First-principles data

compound	space group	functional	remark	result
Cu₂Ga₂HfSnO₈	Imm2, #44	SevenNet-l3i5 (machine-learned potential)	-	volume of the unit cell (28 atoms) 334.5 Å³
WReO₆	P4/mmm, #123	DFT-PBEsol	-	volume of the unit cell 108.7 Å³; number of atoms in the cell 8
WRu₂Zn	Fm3̄m, #225	DFT-HSE06	-	volume of the unit cell 222.6 Å³; number of atoms in the cell 16
Pd₆FeAl₂	Fmmm, #69	SevenNet-0 (machine-learned potential)	doubtful: it relaxed to a cell whose proportions differ from the given one's by over 8%	volume of the unit cell (36 atoms) 526.1 Å³
GaVO₄	Cmmm, #65	PET-MAD-S 1.6 (machine-learned potential)	-	volume of the unit cell 118.0 Å³; number of formula units Z 2; volume per atom 9.832 Å³
BaAuSF	Cmme, #67	r²SCAN+rVV10	-	volume of the unit cell (16 atoms) 348.6 Å³
YTiO₃	Pm3̄m, #221	DFT-PBE	-	volume of the unit cell 58.66 Å³; number of atoms in the cell 5
Ta₄V₃WSi₁₆	P222, #16	DFT-r2SCAN	-	volume of the unit cell 329.8 Å³; number of formula units Z 1
RbPb₂ClF₄	P4/mmm, #123	HSEsol	-	volume of the unit cell (Z = 1) 160.8 Å³
HfRu₂P₂	I4/mmm, #139	rSCAN	-	volume of the unit cell 144.5 Å³; number of atoms in the cell 10
CoAs2O6	P-31m	DFT-r2SCAN	-	volume of the unit cell 88.83 Å³; number of formula units Z 1
BaMg₆Li₂Au₂	Amm2, #38	DFT-PBEsol	-	volume of the unit cell 504.9 Å³; number of atoms in the cell 22
Li₂HgB₂	R3̄m, #166	DFT-r2SCAN	-	volume of the unit cell (hexagonal axes, Z = 3) 194.2 Å³
Al(C₂N₃)(CN₂)	Cmcm, #63	r²SCAN+rVV10	-	volume of the unit cell 410.4 Å³; number of atoms in the cell 36; volume per atom 11.40 Å³
fcc Au	-	r²SCAN+rVV10	-	volume of the unit cell (4 atoms) 68.83 Å³
CoPd₅SiB	Pmc2₁, #26	DFT-r2SCAN	-	volume of the unit cell (Z = 2) 211.5 Å³
VSc	Pm3̄m, #221	MACE-MPA-0 (machine-learned potential)	not the ground state	volume of the unit cell 38.95 Å³; number of formula units Z 1
AlSnTaO₆	P321, #150	r²SCAN+rVV10	-	volume of the unit cell 287.6 Å³; number of atoms in the cell 27
GdAs	Fm3̄m, #225	r²SCAN+D4	-	volume of the unit cell 202.1 Å³; number of atoms in the cell 8
SrTiO₃	R3m, #160	DFT-PBEsol	-	volume of the unit cell (hexagonal axes) 177.4 Å³; number of atoms in the cell 15; volume per atom 11.83 Å³
ScHf₂Zn₉	C2/m, #12	DFT-r2SCAN	-	volume of the unit cell 379.4 Å³; number of formula units Z 2
ErSeBr	Pmmn, #59	r²SCAN+D3(BJ)	not the ground state	volume of the unit cell (Z = 2) 180.4 Å³; volume per atom 30.07 Å³
rock-salt VN	Fm-3m	PET-OMAD-S (machine-learned potential)	-	volume of the unit cell 67.46 Å³; number of formula units Z 4; volume per atom 8.432 Å³
Sr₂MgMoO₆	I4/m, #87	r²SCAN+rVV10	-	volume of the unit cell 243.5 Å³; number of atoms in the cell 20